DFT results

crystal  space group  theory  remark  result
CaMgZnP₂  P2/m, no. 10  r2SCAN  -  magnetic moment per formula unit 0.00 μB
Y7B3  Pmmm  r2SCAN  -  magnetic moment 0.03 μB per formula unit
Sc₃MnNi₆Cu₆  R3, no. 146  r2SCAN  another spin order may be lower  total magnetic moment 4.16 μB per formula unit
LaMn₆Sn₄Ge₂  P6/mmm, no. 191  LDA  -  total magnetic moment per formula unit 12.92 μB
InFe₅S₈  C2/m, no. 12  vdW-DF2  another spin order may be lower  magnetic moment per formula unit 1.83 μB
PdNi₃  Pmmm, no. 47  LDA  another spin order may be lower  net moment 2.20 μB/formula unit
CuVF₈  P2₁, no. 4  r2SCAN+U  -  total spin moment per formula unit 0.00 μB
palladium dioxide  P3̄m1, no. 164  vdW-DF-cx  -  magnetic moment per formula unit 0.00 μB
FeNi9Ge2  P4/mmm  r2SCAN  -  total magnetic moment 6.33 μB per formula unit
tungsten(VI) oxytetrabromide  I4, no. 79  r2SCAN+rVV10  -  magnetic moment per formula unit 0.00 μB
TiFe₃O₆  R3, no. 146  vdW-DF-cx  -  magnetic moment per formula unit 4.02 μB
Ca2CuSnGeAs  P63mc  r2SCAN  -  net magnetic moment 0.00 μB per formula unit
Eu₃Ru₂Ge₃  Cmcm, no. 63  PBE+U  another spin order may be lower  magnetic moment 21.47 μB/formula unit
Si₃O₆At  C2/m, no. 12  r2SCAN  -  total magnetic moment per formula unit 0.00 μB
C14 HfMn₂  -  r2SCAN  in a magnetic state that probably isn't this functional's lowest, since another run in it finds one of lower formation energy  total magnetic moment 1.17 μB/formula unit
Li₂Co₃B  P4₃32, no. 212  PBE  another spin order may be lower  magnetic moment 2.90 μB per formula unit
RbZnAs  P6₃/mmc, no. 194  r2SCAN  -  magnetic moment per formula unit 0.00 μB
Ti₂SiS₅  P1, no. 1  r2SCAN+rVV10  the magnetic order is undecided  magnetic moment 0.13 μB/formula unit
BiPtO₄  R3̄, no. 148  r2SCAN+rVV10  the magnetic order is undecided  net magnetic moment 0.03 μB per formula unit
MgIr5PtZnGa4  Imm2  r2SCAN  -  net moment per formula unit 0.00 μB
DyAgCu₃Au  R3m, no. 160  PBEsol  another spin order may be lower  magnetic moment 4.83 μB per formula unit
AsTe₃  Ia3̄d, no. 230  r2SCAN+rVV10  -  total spin moment per formula unit 0.00 μB
Nb₃GeC  Cmcm, no. 63  r2SCAN  -  magnetic moment per formula unit 0.00 μB
Cu4O3  I41/amd  r2SCAN+D3(BJ)-ATM  other calculations of this phase find no net moment  total spin moment 1.96 μB/formula unit